DFT results

formula  symmetry  functional  result
WTaRuNi  #47  optPBE-vdW  unit cell volume 59.06 Å³; number of atoms in the cell 4; volume per atom 14.77 Å³
Ti$_3$S$_3$SeTe$_2$  #8  rev-vdW-DF2  unit cell volume (18 atoms) 407.9 Å³
BaAg$_2$TiSe$_4$  #23  GGA-PBEsol  unit cell volume (16 atoms) 414.3 Å³
NaAgLiRhH6  F-43m  GGA-PBEsol  unit cell volume 345.7 Å³; number of atoms in the cell 40; volume per atom 8.642 Å³
NiCu3Ag2  P-3m1  optB88-vdW  unit cell volume 83.20 Å³; number of formula units Z 1
sulfur tetrachloride  #12  r2SCAN+D4  unit cell volume (20 atoms) 574.0 Å³
SrCaRh$_3$Mg  #160  HSE  unit cell volume (hexagonal axes, 18 atoms) 346.0 Å³
Sr2ZrTiO6  P4/mmm  SevenNet-l3i5 (machine-learned potential)  unit cell volume 136.0 Å³; number of formula units Z 1; volume per atom 13.60 Å³